Computed values

Formula & Symmetry & Method & Result \\
\hline
MgZn$_3$W$_4$O$_{16}$ & P2, no. 3 & GW (G₀W₀@r2SCAN) & Z factor at the valence band edge 0.76; quasi-particle pole strength at the conduction band bottom 0.80; computed E$_g$^SOC 4.73 eV \\
orthorhombic LaYO3 & Pnma & GW (G₀W₀@r2SCAN) & Z factor at the valence band edge 0.77 \\